Simulation summary

[DFT (r2SCAN)] Y6WS12 (No. 148): conventional cell volume (hexagonal axes, Z = 3) = 1329 Å³, volume per atom = 23.31 Å³
[optB86b-vdW] Sr3Ir (No. 62): conventional cell volume = 544.8 Å³, number of atoms in the cell = 16, volume per atom = 34.05 Å³
[r2SCAN+rVV10] Y2Ni2S5 (No. 155): unit cell volume (hexagonal axes, 189 atoms) = 4041 Å³
[PET-OMat-S (machine-learned potential)] TaNb3N4 (No. 166): volume of the unit cell (hexagonal axes) = 264.6 Å³, number of formula units Z = 3
[DFT (LDA)] Cs2SrSn2S4 (No. 12): unit cell volume = 529.9 Å³, number of formula units Z = 2, volume per atom = 29.44 Å³
[DFT (r2SCAN)] Li2CO3 (No. 8): volume of the unit cell (12 atoms) = 111.8 Å³
[DFT (r2SCAN)] Mn3Fe2Ge2Si (No. 63): cell volume V = 420.5 Å³, number of atoms in the cell = 32
[r2SCAN+rVV10] La5AuTe4 (No. 12): cell volume (Z = 4) = 1325 Å³, volume per atom = 33.13 Å³
[MACE-MPA-0 (machine-learned potential)] ZrTaW4N6 (P3m1): unit cell volume (12 atoms) = 126.5 Å³
[DFT (r2SCAN)] TiNb4 (No. 87): unit-cell volume = 178.3 Å³, number of formula units Z = 2
[DFT (r2SCAN)] Al7P4Sb3 (No. 160): volume of the unit cell (hexagonal axes, 42 atoms) = 1013 Å³, volume per atom = 24.11 Å³
[DFT (r2SCAN)] Li2Si3O7 (No. 57): volume of the unit cell = 572.6 Å³, number of atoms in the cell = 48